First-principles data

Ca1 La3 O12 Rh4 in Pm | r2SCAN meta-GGA | DOS(E$_F$) 0.35 per eV per atom
ZrSn3Se8 in P-3m1 | DFT-LDA | bulk modulus K 42 GPa
O8 Sr1 Ti4 in P$\bar{1}$ | r²SCAN+U | net spin moment 0.0 μB per atom
Ca2EuBi2 in P-3m1 | r²SCAN+rVV10 | n-type DOS effective mass 1.5 m₀ | electron effective density of states (Nc) at 300 K 4.4e+19 cm^-3 | splitting between the lowest CB and the next like-spin CB 0.25 eV | hole mass 13 m₀ | effective hole mass for density of states calculations 8.6 m₀ | effective density of states in the valence band at 300 K 6.4e+20 cm^-3